{"formula": "alpha-Li₃AlH₆", "xc": "DFT-r2SCAN", "strongest infrared line [cm-1]": 792, "strongest infrared line's intensity [km/mol]": 3351, "total infrared intensity [km/mol]": 15317, "highest polar longitudinal frequency [cm-1]": 1574}
{"formula": "Al₅Sb₃Se₃", "sg": "Pmm2, #25", "xc": "r2SCAN+rVV10 and r2SCAN", "strongest infrared line [cm-1]": 323, "strongest infrared line's intensity [km/mol]": 858, "total infrared intensity [km/mol]": 3467, "highest polar longitudinal frequency [cm-1]": 418}
{"formula": "α-SrCN₂", "sg": "Pnma, #62", "xc": "DFT-r2SCAN", "strongest infrared line [cm-1]": 2055, "strongest infrared line's intensity [km/mol]": 2087, "total infrared intensity [km/mol]": 3519, "highest polar longitudinal frequency [cm-1]": 2160}
{"formula": "Mg₂(SeO₃)F₂", "sg": "Pnma, #62", "xc": "DFT-r2SCAN", "strongest infrared line [cm-1]": 750, "strongest infrared line's intensity [km/mol]": 563, "total infrared intensity [km/mol]": 3411, "highest polar longitudinal frequency [cm-1]": 866}
{"formula": "sodium chromium chloride Na₃CrCl₆", "sg": "P3̄1c, #163", "xc": "r2SCAN+U and HSE06", "strongest infrared line [cm-1]": 308, "strongest infrared line's intensity [km/mol]": 534, "total infrared intensity [km/mol]": 1405, "highest polar longitudinal frequency [cm-1]": 350}
{"formula": "barium chromium tungsten oxide Ba₃Cr₂WO₉", "sg": "P6₃/mmc, #194", "xc": "r2SCAN+U and PBEsol+U", "strongest infrared line [cm-1]": 521, "strongest infrared line's intensity [km/mol]": 3772, "total infrared intensity [km/mol]": 16412, "highest polar longitudinal frequency [cm-1]": 726}
{"formula": "potassium copper niobium selenide KCu₂NbSe₄", "sg": "Ama2, #40", "xc": "r2SCAN+rVV10 and r2SCAN", "strongest infrared line [cm-1]": 329, "strongest infrared line's intensity [km/mol]": 148, "total infrared intensity [km/mol]": 564, "highest polar longitudinal frequency [cm-1]": 339}
{"formula": "strontium gallium tin oxide SrGa₂SnO₆", "sg": "R3̄, #148", "xc": "DFT-r2SCAN", "strongest infrared line [cm-1]": 431, "strongest infrared line's intensity [km/mol]": 2767, "total infrared intensity [km/mol]": 5855, "highest polar longitudinal frequency [cm-1]": 649}
{"formula": "TlBa₂(OH)₇", "sg": "C2/c, #15", "xc": "DFT-r2SCAN", "strongest infrared line [cm-1]": 3271, "strongest infrared line's intensity [km/mol]": 3488, "total infrared intensity [km/mol]": 9834, "highest polar longitudinal frequency [cm-1]": 3778}
{"formula": "Sr₃LaMn₂W₂O₁₂", "sg": "P1, #1", "xc": "r2SCAN+U and HSE06", "strongest infrared line [cm-1]": 286, "strongest infrared line's intensity [km/mol]": 1844, "total infrared intensity [km/mol]": 20410, "highest polar longitudinal frequency [cm-1]": 797}
{"formula": "calcium tungsten oxide Ca₂WO₅", "sg": "C2, #5", "xc": "DFT-r2SCAN", "strongest infrared line [cm-1]": 630, "strongest infrared line's intensity [km/mol]": 1528, "total infrared intensity [km/mol]": 7019, "highest polar longitudinal frequency [cm-1]": 864}
{"formula": "AgMgGaSe3", "sg": "Cm", "xc": "r2SCAN+rVV10 and r2SCAN", "strongest infrared line [cm-1]": 271, "strongest infrared line's intensity [km/mol]": 267, "total infrared intensity [km/mol]": 1240, "highest polar longitudinal frequency [cm-1]": 333}
{"formula": "scandium niobium oxide Sc₁₁Nb₃O₂₄", "sg": "P1, #1", "xc": "DFT-r2SCAN", "strongest infrared line [cm-1]": 351, "strongest infrared line's intensity [km/mol]": 2757, "total infrared intensity [km/mol]": 49963, "highest polar longitudinal frequency [cm-1]": 810}
{"formula": "orthorhombic CuTa₂O₆", "sg": "Pmmm, #47", "xc": "r2SCAN and HSE06", "strongest infrared line [cm-1]": 450, "strongest infrared line's intensity [km/mol]": 1116, "total infrared intensity [km/mol]": 15906, "highest polar longitudinal frequency [cm-1]": 941}
{"formula": "barium copper tungsten oxide Ba₂CuWO₆", "sg": "I4/mmm, #139", "xc": "r2SCAN and HSE06", "strongest infrared line [cm-1]": 582, "strongest infrared line's intensity [km/mol]": 3198, "total infrared intensity [km/mol]": 11217, "highest polar longitudinal frequency [cm-1]": 745}
{"formula": "calcium yttrium selenide CaY₂Se₄", "sg": "Imma, #74", "xc": "r2SCAN+rVV10 and r2SCAN", "strongest infrared line [cm-1]": 153, "strongest infrared line's intensity [km/mol]": 471, "total infrared intensity [km/mol]": 2344, "highest polar longitudinal frequency [cm-1]": 264}
{"formula": "SrFe₃O(PO₄)₃", "sg": "P2₁/m, #11", "xc": "r2SCAN+U and HSE06", "strongest infrared line [cm-1]": 1062, "strongest infrared line's intensity [km/mol]": 1880, "total infrared intensity [km/mol]": 18536, "highest polar longitudinal frequency [cm-1]": 1234}
{"formula": "vanadium sulfide V₃S₅", "sg": "P1, #1", "xc": "r2SCAN+U and PBEsol+U", "strongest infrared line [cm-1]": 151, "strongest infrared line's intensity [km/mol]": 394, "total infrared intensity [km/mol]": 3326, "highest polar longitudinal frequency [cm-1]": 433}
{"formula": "SrCa₂BN₃", "sg": "P4/mmm, #123", "xc": "DFT-r2SCAN", "strongest infrared line [cm-1]": 1706, "strongest infrared line's intensity [km/mol]": 2312, "total infrared intensity [km/mol]": 7105, "highest polar longitudinal frequency [cm-1]": 1758}
{"formula": "AgHfSi₂O₇", "sg": "C2, #5", "xc": "r2SCAN and HSE06", "strongest infrared line [cm-1]": 869, "strongest infrared line's intensity [km/mol]": 2255, "total infrared intensity [km/mol]": 11210, "highest polar longitudinal frequency [cm-1]": 1126}
{"formula": "Ca2NbVO6", "sg": "P21/c", "xc": "r2SCAN+U and HSE06", "strongest infrared line [cm-1]": 264, "strongest infrared line's intensity [km/mol]": 2189, "total infrared intensity [km/mol]": 13877, "highest polar longitudinal frequency [cm-1]": 784}
{"formula": "olivine NaYGeO₄", "xc": "DFT-r2SCAN", "strongest infrared line [cm-1]": 645, "strongest infrared line's intensity [km/mol]": 563, "total infrared intensity [km/mol]": 4153, "highest polar longitudinal frequency [cm-1]": 854}
{"formula": "SrCa3Ge2", "sg": "Pmc21", "xc": "DFT-r2SCAN", "strongest infrared line [cm-1]": 103, "strongest infrared line's intensity [km/mol]": 271, "total infrared intensity [km/mol]": 2058, "highest polar longitudinal frequency [cm-1]": 225}
{"formula": "langasite-type La₃Ga₅HfO₁₄", "xc": "DFT-r2SCAN", "strongest infrared line [cm-1]": 500, "strongest infrared line's intensity [km/mol]": 2293, "total infrared intensity [km/mol]": 16960, "highest polar longitudinal frequency [cm-1]": 747}
{"formula": "zinc aluminum sulfide Zn₂Al₂S₅", "sg": "P2₁, #4", "xc": "DFT-r2SCAN", "strongest infrared line [cm-1]": 434, "strongest infrared line's intensity [km/mol]": 451, "total infrared intensity [km/mol]": 3454, "highest polar longitudinal frequency [cm-1]": 511}
{"formula": "GeSi", "sg": "P6̄m2, #187", "xc": "DFT-r2SCAN", "strongest infrared line [cm-1]": 309, "strongest infrared line's intensity [km/mol]": 0.63, "total infrared intensity [km/mol]": 0.93, "highest polar longitudinal frequency [cm-1]": 396}
{"formula": "barium thulium zinc oxide BaTm₂ZnO₅", "sg": "Pnma, #62", "xc": "DFT-r2SCAN", "strongest infrared line [cm-1]": 282, "strongest infrared line's intensity [km/mol]": 1145, "total infrared intensity [km/mol]": 6447, "highest polar longitudinal frequency [cm-1]": 616}
{"formula": "CsTi2Cl7", "sg": "P2/c", "xc": "r2SCAN+U+rVV10 and HSE06", "strongest infrared line [cm-1]": 369, "strongest infrared line's intensity [km/mol]": 711, "total infrared intensity [km/mol]": 2251, "highest polar longitudinal frequency [cm-1]": 427}
{"formula": "barium selenide BaSe₂", "sg": "C2/c, #15", "xc": "r2SCAN+rVV10 and r2SCAN", "strongest infrared line [cm-1]": 121, "strongest infrared line's intensity [km/mol]": 95.9, "total infrared intensity [km/mol]": 273, "highest polar longitudinal frequency [cm-1]": 159}
{"formula": "YAgTeSe", "sg": "P2₁, #4", "xc": "r2SCAN+rVV10 and r2SCAN", "strongest infrared line [cm-1]": 147, "strongest infrared line's intensity [km/mol]": 230, "total infrared intensity [km/mol]": 1120, "highest polar longitudinal frequency [cm-1]": 218}